{"formula": "Hf2GaN", "sg": "P63/mmc", "case": "(10-11) surface", "xc": "r2SCAN+rVV10", "surface energy per unit area [J m-2]": 2.06}
{"formula": "Co1 Ni1 Zr1", "sg": "Imma, no. 74", "xc": "r2SCAN meta-GGA", "single-crystal elastic constant C44 [GPa]": 91.5, "single-crystal elastic constant C55 [GPa]": 73.0, "single-crystal elastic constant C66 [GPa]": 60.5}
{"formula": "amorphous Hf₁₈.₁₈Si₁₈.₁₈N₁₈.₁₈O₄₅.₄₅ (at.%)", "case": "native N interstitial", "xc": "HSE06 hybrid DFT", "remark": "this method failed its lab check in oxides; a learned potential made the glass", "std. dev. of the 0/-3 charge transition level (above VBM, over sites) [eV]": 0.28, "std. dev. of the +1/-3 charge transition level (above VBM, over sites) [eV]": 0.24}
{"formula": "Y3IrO6", "sg": "R-3", "case": "(14-50) surface, ending in YO2 over YIrO2", "xc": "r2SCAN meta-GGA", "average surface stress (f_xx + f_yy)/2 (positive in tension) [N/m]": 1.3}